When tetragonal Mn8Ru3Pd (No. 123) is calculated with PET-OMat-S (machine-learned potential), the C11 is 243.6 GPa, the C12 is 320.4 GPa, the C13 is 248.2 GPa, the C33 is 318.1 GPa and the C44 is 107.0 GPa. We ran HSE06+D3 on MgFe2O4 (Imma) (remark: D3 may have made this false; in the model cell's axes, which needn't be the real crystal's) and found that its C11 is 325 GPa, its C12 is 111 GPa, its C13 is 146 GPa, its C33 is 282 GPa, its C44 is 104 GPa and its C66 is 64.8 GPa. We ran SevenNet-l3i5 (machine-learned potential) on tetragonal PdIn2F5 (No. 123) and found that its C11 is 45.00 GPa, its C12 is 9.36 GPa, its C13 is 14.02 GPa, its C33 is 118.1 GPa and its C44 is -54.31 GPa. When cubic Bi3FeO (No. 221) is calculated with MACE-MPA-0 (machine-learned potential) (remark: not the ground state), the C11 is 100.2 GPa, the C12 is 67.69 GPa and the C44 is -2.36 GPa.